Computed values

We ran r2SCAN+U on FeAl2O4 (Imma) and found that its magnetization M is 0.00 μB per atom.
When CaK₃O₆Pu₂ (C2/m) is calculated with r2SCAN meta-GGA, the magnetization M is 0.75 μB per atom.
We ran r2SCAN+U on O₇P₂U (P1) and found that its magnetization M is 0.10 μB per atom.
When (NO2)8Mo(AsF6)7F6 (P-1) is calculated with r2SCAN+rVV10 (remark: the magnetic order is undecided), the magnetization M is 0.01 μB per atom.
We ran r2SCAN meta-GGA on AlCu₃Ti₂ (P6₃/mmc) and found that its magnetization M is 0.52 μB per atom.
We ran r2SCAN+U on AlCrF₆In (C2) and found that its magnetization M is 0.44 μB per atom.
When C₂ILaO₆ (C2/c) is calculated with r2SCAN+rVV10, the magnetization M is 0.00 μB per atom.
When tetragonal MoO₂ (under biaxial strain of +1.5% in the (110) plane) is calculated with TM, the magnetization M is 0.67 μB per atom.
We ran DFT (PBEsol) on CdMn₂SSe₂ (Imm2) (remark: not the ground state) and found that its magnetization M is 1.67 μB per atom.
When BErO₃ (P1̄) is calculated with PBE0 (remark: 4f moments left out), the magnetization M is 0.00 μB per atom.
When Cl₉TeU (P1̄) is calculated with r2SCAN+rVV10, the magnetization M is 0.00 μB per atom.
We ran r2SCAN+rVV10 on Cu₂FPSe₄ (P4̄2m) and found that its magnetization M is 0.00 μB per atom.
We ran HSE06 hybrid DFT on Al₂CuPdTi₂ (C2/m) and found that its magnetization M is 0.51 μB per atom.
When CrK₂NaO₄ (I4̄) is calculated with r2SCAN+U, the magnetization M is 0.00 μB per atom.
We ran r2SCAN meta-GGA on O₆PdV₂ (C2/c) and found that its magnetization M is 0.00 μB per atom.
We ran r2SCAN meta-GGA on ScMgCrH6 (F-43m) and found that its magnetization M is 0.11 μB per atom.